Calculated properties

At the r²SCAN+rVV10 level, P-62m TaN(10-11) on Fm-3m LaH2(111) shows an interface separation energy of 2.06 J/m2, a smallest cross-interface atomic separation of 1.88 Å and a work function of the film minus that of the substrate of 1.48 eV.
At the r²SCAN level, cubic Rh2Ca2O7 (Fd-3m) shows a formation enthalpy of -1.70 eV/atom.
According to r²SCAN, triclinic Al3Ag5 (P1) has a shortest Ag–Al distance of 2.74 Å.
At the r²SCAN level, cubic RhV6Ge (Pm-3) shows a bare Drude plasma energy of 2.90 eV, a lowest-energy plasmon of 18.33 eV, a plasmonic figure of merit −ε′/ε″ at 633 nm of 0.31, a solar absorptivity of the opaque material of 33 %, a visible light transmittance of a 10 nm film of 13 % and an average interband ε₂ between 800 and 2500 nm of 63.
According to r²SCAN, hexagonal AlPtTi (P-62m) has an ε_2 at 3 eV excluding the intraband (Drude) term of 13 and an ε_2 at 5 eV excluding the intraband (Drude) term of 12.
According to rVV10, monoclinic Bi5InS2Se2Te5 (Cm) has a calculated band gap E_g of 0.44 eV.
According to r²SCAN, the 193Ir Mössbauer spectrum of orthorhombic Ir5Zr3 (Cmmm) has a site-averaged isomer shift δ_IS (rel. to Ir metal) of 0.67 mm/s.
According to r²SCAN, orthorhombic WSr3N4 (Pmn21) has a centre of the most intense infrared absorption band of 656 cm-1, an intensity of the strongest infrared line of 1953 km/mol, a total infrared absorption intensity of 7243 km/mol and a highest longitudinal-optic (LO) polar mode frequency of 886 cm-1.
At the r²SCAN level, farringtonite Mg3P2O8 shows a net magnetization of 0.00 μ_B/atom.
According to r²SCAN+rVV10, triclinic C6H18Cl2N2O2 (P-1) has a conduction-band effective mass at 18° to the b direction of 1.0 mₑ, an electron m* at 7° relative to the a axis of 1.3 mₑ and an effective electron mass at 11° to the ab-plane normal of 7.9 mₑ.
At the GGA-PBEsol level, monoclinic CuMgAgSe2 (P2/c) shows a minimum optical phonon frequency ω_min at the Γ point (imaginary modes negative) of -27.97 cm-1.
According to r²SCAN, B19 WIr (Pmma) (at 300 K) has a median MFP of heat-carrying phonons of 59 nm, a median v_g (heat carriers) of 1.7 km/s and a median phonon scattering time for heat-carrying modes of 36 ps.
According to r²SCAN, the (110) surface of Sc5As2 (C2/c) has a surface energy of 1.28 J/m2.
At the r²SCAN level, Gd2Hf2O7 (Fd-3m) shows a Debye velocity v_D of 3.75 km/s, a longitudinal sound velocity along the fastest direction of 6.01 km/s, a slowest speed of sound in any crystal direction of 3.34 km/s, a characteristic acoustic impedance of the polycrystalline material of 53.1 MRayl and a Cahill–Watson–Pohl κ_L,min at T = 300 K of 1.08 W m⁻¹ K⁻¹.
At the r²SCAN level, cubic SnCoSb (F-43m) shows a Re(ε) at 633 nm of 4.4 and an ε″(633 nm) of 18.
According to r²SCAN, tetragonal In3PdSc4 (P4/mmm) has an average Bader volume per Sc atom of 12.9 Å³, an average Bader volume per Pd atom of 25.7 Å³ and an average Bader volume per In atom of 31.0 Å³.
According to r²SCAN, YMg4Rh (Pmma) has an Y-4d N(E_F) per eV per Y atom of 1.25 and a Rh-4d N(E_F) per eV per Rh atom of 0.43.
According to r²SCAN, tetragonal GaCuCl4 (P-42c) has a C11 of 19.3 GPa, a C12 of 6.6 GPa, a C13 of 14.5 GPa, a C33 of 29.2 GPa, a C44 of 12.3 GPa and a C66 of 5.9 GPa.
At the r²SCAN level, Pr3Tl5 (Cmcm) shows a Tl–Tl nearest-neighbor distance of 3.13 Å and a shortest Pr–Tl distance of 3.20 Å.
According to r²SCAN+U, trigonal OsCoCaO6 (P312) has a VB1–VB2 splitting in the spin channel of the VBM of 0.79 eV.
According to r²SCAN, rhombohedral BaSiF6 (R-3m) has a formation enthalpy of -3.80 eV/atom. Experimentally, it has a formation enthalpy of -2952 kJ/mol.
According to r²SCAN+rVV10, antimonene on Mo0.75W0.25Te2 has an interlayer adhesion energy of 13.57 meV/Å^2, an interlayer spacing of 3.883 Å and an interlayer dipole step of 0.028 eV.
At the r²SCAN+rVV10 level, monoclinic GeAsSe (C2/m) shows a shear modulus of 17 GPa and a Young's modulus of elasticity of 42 GPa.
At the PBEsol+DMFT level, cubic Ni4N (Pm-3m) (biaxially strained by +2.4% in the (001) plane) shows a highest long-lived on-site d-electron moment in the paramagnetic (PM) phase of 0.821 μ_B and a largest instantaneous d-shell magnetic moment of 1.077 μ_B.